First-principles data

PBEsol+DMFT run on Br5Cs2Rh (P4/mmm) finished: γel = 8.784 mJ/(mol K²)
DFT (r2SCAN) run on cubic Laves phase Ir2Zr finished: energy above the convex hull = 117 meV per atom, atomisation energy per atom = 7.39 eV/atom, D(EF) = 0.88 per eV per atom, unrenormalised electronic heat capacity coefficient = 6.24 mJ/(mol K²), ρ = 15.69 g/cm^3, formation energy with SOC = -0.759 eV/atom
DFT (r2SCAN) run on NZr (P6_3/mmc) finished: entropy (298.15 K) = 35.40 J/(mol K) [measured: NZr (Fm-3m): standard entropy = 9.29 cal/(mol K) (298 K, S298 - S0, without zero-point entropy)]
PBEsol+DMFT run on RhZnZr (P4/nmm) finished: γel = 3.450 mJ/(mol K²)
DFT (r2SCAN) run on HfNSc (P3m1) finished: energy above the convex hull = 109 meV per atom, atomisation energy per atom = 6.42 eV/atom, D(EF) = 0.46 per eV per atom, unrenormalised electronic heat capacity coefficient = 3.27 mJ/(mol K²), ρ = 8.36 g/cm^3, formation energy with SOC = -1.359 eV/atom
DFT (r2SCAN) run on HfAgSi (P-6m2) finished: energy above the convex hull = 350 meV per atom, atomisation energy per atom = 4.85 eV/atom, D(EF) = 0.49 per eV per atom, unrenormalised electronic heat capacity coefficient = 3.48 mJ/(mol K²), ρ = 10.22 g/cm^3, formation energy with SOC = -0.221 eV/atom
DFT (r2SCAN) run on BiIn5La6 (Immm) finished: energy above the convex hull = 81 meV per atom, atomisation energy per atom = 3.84 eV/atom, D(EF) = 0.71 per eV per atom, unrenormalised electronic heat capacity coefficient = 20.2 mJ/(mol K²), ρ = 7.22 g/cm^3, formation energy with SOC = -0.688 eV/atom
DFT (r2SCAN) run on MgPRh (Pnma) finished: energy above the convex hull = 31 meV per atom, atomisation energy per atom = 4.31 eV/atom, D(EF) = 0.38 per eV per atom, unrenormalised electronic heat capacity coefficient = 2.67 mJ/(mol K²), ρ = 5.94 g/cm^3
DFT (r2SCAN) run on Zn-doped Ni3In (Zn on 2/18 Ni sites) finished: reaction volume change ΔV/V0 (elements → compound) = -13.0 %, enthalpy of formation = -0.0882 eV/atom, reaction energy for formation from competing phases = 0.065 eV/atom
DFT (r2SCAN) run on Ge2Pd2Sr (I4/mmm) finished: energy above the convex hull = 0.0 meV per atom, atomisation energy per atom = 4.28 eV/atom, D(EF) = 0.53 per eV per atom, unrenormalised electronic heat capacity coefficient = 6.30 mJ/(mol K²), ρ = 7.44 g/cm^3
a learned potential, harmonic, on a structure that the potential relaxed and DFT didn't run on Al3Zr5 (P-3m1) finished: edge ratio ν_high/ν_low of the lowest-lying vibrational band gap predicted by an ML potential (1 for a gapless spectrum) = 1.03, MLIP zero-point energy E_ZPE = 35.1 meV per atom, harmonic lattice entropy at 298 K from ML force field phonons = 245.6 J/(mol K)
DFT (r2SCAN) run on Ir2Mg3Sr4 (C2/m) finished: energy above the convex hull = 58 meV per atom, atomisation energy per atom = 3.17 eV/atom, D(EF) = 0.55 per eV per atom, unrenormalised electronic heat capacity coefficient = 11.61 mJ/(mol K²), ρ = 4.95 g/cm^3, formation energy with SOC = -0.197 eV/atom
PBEsol+DMFT run on BiTiZn (I4/mmm) finished: γel = 7.653 mJ/(mol K²)
DFT (r2SCAN) run on amorphous Co65Nb20Si15 alloy (remark: a learned potential made the glass) finished: vibrational entropy at 300 K = 3.46 k_B per atom, vibrational zero-point energy = 38.8 meV per atom
DFT (r2SCAN) run on LaCeGeSi (Amm2) finished: energy above the convex hull = 21 meV per atom, atomisation energy per atom = 4.95 eV/atom, D(EF) = 0.63 per eV per atom, unrenormalised electronic heat capacity coefficient = 5.96 mJ/(mol K²), ρ = 6.15 g/cm^3
DFT (r2SCAN) run on GeRh2Sc (Cmcm) finished: energy above the convex hull = 58 meV per atom, atomisation energy per atom = 5.57 eV/atom, D(EF) = 0.45 per eV per atom, unrenormalised electronic heat capacity coefficient = 4.24 mJ/(mol K²), ρ = 8.66 g/cm^3
PBEsol+DMFT run on MoNb2Ta (Cmm2) finished: γel = 10.032 mJ/(mol K²)
DFT (r2SCAN) run on Ga6HfMg (P4/mmm) finished: energy above the convex hull = 74 meV per atom, atomisation energy per atom = 3.33 eV/atom, D(EF) = 0.35 per eV per atom, unrenormalised electronic heat capacity coefficient = 6.64 mJ/(mol K²), ρ = 7.58 g/cm^3, formation energy with SOC = -0.191 eV/atom
r2SCAN+rVV10 run on BiInTe2 (R3m) finished: energy above the convex hull = 90 meV per atom, atomisation energy per atom = 2.79 eV/atom, D(EF) = 0.009 per eV per atom, unrenormalised electronic heat capacity coefficient = 0.08 mJ/(mol K²), ρ = 7.03 g/cm^3, formation energy with SOC = -0.199 eV/atom
r2SCAN, quasi-harmonic to first order, at constant pressure, with the electrons' part, if any run on B6CaNi12 (R-3m) finished: constant-pressure heat capacity Cp at 300 K computed with the r2SCAN functional = 399 J/(mol K)
r2SCAN+rVV10 run on GeLa6P2Se3 (C2/m) finished: energy above the convex hull = 2 meV per atom, atomisation energy per atom = 5.70 eV/atom, D(EF) = 0.34 per eV per atom, unrenormalised electronic heat capacity coefficient = 9.5 mJ/(mol K²), ρ = 5.86 g/cm^3
PBEsol+DMFT run on TiTaSi4 (F222) finished: γel = 3.426 mJ/(mol K²)
DFT (r2SCAN) run on Au4Mg3Mn (P4/mmm) finished: energy above the convex hull = 11 meV per atom, atomisation energy per atom = 3.29 eV/atom, D(EF) = 0.31 per eV per atom, unrenormalised electronic heat capacity coefficient = 5.92 mJ/(mol K²), ρ = 11.02 g/cm^3, formation energy with SOC = -0.542 eV/atom
DFT (r2SCAN) run on MgRu2Si2 (I4/mmm) finished: energy above the convex hull = 33 meV per atom, atomisation energy per atom = 5.27 eV/atom, D(EF) = 0.19 per eV per atom, unrenormalised electronic heat capacity coefficient = 2.30 mJ/(mol K²), ρ = 5.99 g/cm^3